First-principles data

- MoCrF6 (space group #148): v2-sregTM maximum atom-resolved spin moment 2.956 μ_B